* Fe5Co6Ge (Immm): r²SCAN B0 197 GPa
* Sn4Pd3IrBa2 (P-4m2, #115): r²SCAN B0 78 GPa
* Bi4Au3Pr3 (I-43d, #220): r2SCAN+rVV10 B0 77 GPa
* ReTi2 (I4/mmm, #139): r²SCAN B0 166 GPa
* V4CrCo (P4/mmm): r²SCAN B0 168 GPa
* BAsO3 (P-1, #2): r2SCAN+rVV10 B0 27 GPa
* Ca8Y (I4/mmm): r²SCAN B0 20 GPa
* VNb5Hf2S12 (P1, #1): GGA-PBEsol B0 66 GPa